Computed values

| Compound | Symmetry | Case | Theory | Result |
|---|---|---|---|---|
| MnAu | P4/mmm, No. 123 | (100) slab, terminated by half a plane of Au over Mn | r2SCAN | mean in-plane tensile surface stress 1.2 N/m |
| rubidium hexafluorotungstate(V) | P-1, No. 2 | - | r2SCAN+U | electric field gradient Vzz at Rb 3.40 ×10²¹ V/m²; EFG asymmetry parameter η at the Rb site 0.28; absolute value of eQV_zz/h at the rubidium nucleus 11.0 MHz; Rb NQR frequency ν_NQR (highest line) 5.57 MHz; electric field gradient Vzz at W -26.8 ×10²¹ V/m²; EFG asymmetry parameter η at the W site 0.85 |
| Cc Ga2Se3(010) on Amm2 BaTiO3(010) | - | - | r2SCAN+rVV10 | work of separation W_sep 1.03 J/m²; minimum interfacial distance 2.01 Å; interfacial dipole 1.35 eV |
| kagome-staircase nickel orthovanadate | - | - | vdW-DF-cx | E_f -1.67 eV/atom |
| RaCuFeCmO5 | P4mm, No. 99 | - | HSE06 | largest absolute value of the integrated magnetization in a Cm atomic sphere 6.52 μB; size of the largest magnetic moment inside any iron atomic sphere 3.75 μB; size of the largest magnetic moment inside any copper atomic sphere 0.68 μB; size of the largest magnetic moment inside any oxygen atomic sphere 0.24 μB |
| Bi2SF4 | P42/mnm, No. 136 | - | r2SCAN | E(VB) − E(VB−1) 0.00 eV |
| ThSnAsN | P-3m1, No. 164 | treated as non-magnetic | r2SCAN+rVV10 | ρ 8.16 g cm⁻³; cohesive energy 5.64 eV/atom; DOS at EF 0.028 per eV per atom |
| LaCS | C2/m, No. 12 | - | r2SCAN | highest Gamma-point phonon wavenumber of the calculated cell 1872 cm-1 |
| I41/amd Sn(100) on C2/c Ta2O5(111), fit 3 | - | - | r2SCAN+rVV10 | minimum interfacial distance 2.15 Å; interfacial dipole -0.295 eV |
| magnesium orthotellurate | R-3, No. 148 | Li(Mg) defect, under the most favorable growth conditions for the defect | r2SCAN with HSE06 band edges | formation energy for EF in the middle of the band gap 0.74 eV |
| YMg2Al2 | I4/mmm, No. 139 | - | r2SCAN | electric field gradient Vzz at Y 4.35 ×10²¹ V/m²; EFG asymmetry parameter η at the Y site 0.00; electric field gradient Vzz at Mg -0.58 ×10²¹ V/m²; EFG asymmetry parameter η at the Mg site 0.00; absolute value of eQV_zz/h at the magnesium nucleus 2.80 MHz; Mg NQR frequency ν_NQR (highest line) 0.841 MHz |
| Ba2Pd2LiAgZn2 | Pm, No. 6 | - | HSE06 | DOS within ~0.4 eV of EF 0.403 states/eV per atom; ΔH_mix relative to BaPdAgZn (R3m) and BaPdLiZn (R3m) -6.910 meV atom⁻¹ |
| Sc(HPO4)(H2PO4)·H2O | P21/c, No. 14 | - | r2SCAN | conduction-band density-of-states effective mass 7.4 mₑ; effective conduction band density of states (300 K) 5e+20 cm^-3; energy difference between the first and second conduction bands 0.00 eV; valence-band hole effective mass 3.2 mₑ; mh* (DOS) 4.9 mₑ; 300 K effective density of valence-band states NV 2.8e+20 cm^-3 |
| Co2AlSi2 | P-3m1, No. 164 | - | HSE12s | volume 11.7 Å^3/atom |
| BeB2ON2 | Cmc21, No. 36 | - | evGW0 from r2SCAN | evGW0 direct band gap 8.88 eV |
| tin sesquioxide | R-3, No. 148 | - | HSE06 | theoretical minimum direct band gap 3.51 eV; theoretical band gap including spin-orbit coupling 3.21 eV |
| Na2Ca3B5O8(SO4)2(OH)2Cl | C2/c | Si on B's site, site 8f at 0.17 0.01 0.82, in the growth that favours it most | r2SCAN with HSE06 band edges | formation energy for EF in the middle of the band gap 1.57 eV |
| Sr2C2At | C2/c, No. 15 | - | r2SCAN+rVV10 | absorption cross section per unit volume of a small sphere in water from 400 to 700 nm 12 μm²/μm³; absorption cross section per unit volume of a small sphere in water from 700 to 1350 nm 17 μm²/μm³ |
| GaCr3TiSe8 | R3m | - | r2SCAN | spacing between the uppermost valence band and the next one of like spin 0.00 eV |
| HoNiSn | Pnma, No. 62 | - | r2SCAN | absorption cross section per unit volume of a small sphere in water from 400 to 700 nm 16 μm²/μm³; absorption cross section per unit volume of a small sphere in water from 700 to 1350 nm 6.8 μm²/μm³ |
| RaSrBr4 | R-3m | - | SG4 | average ε∞ 3.281; direction-averaged n(0) 1.811; linear birefringence (e-ray index minus o-ray index) 0.000 |
| CaYSe2F | P4/nmm | (100) surface, 7.9 Å film | r2SCAN+D3(BJ)-ATM | surface IP 5.07 eV |
| antiperovskite Ca3BiN | - | - | r2SCAN | E_f -1.22 eV/atom |
| CrRhAs2 | Pmn21, No. 31 | - | r2SCAN | volume 15.8 Å^3/atom |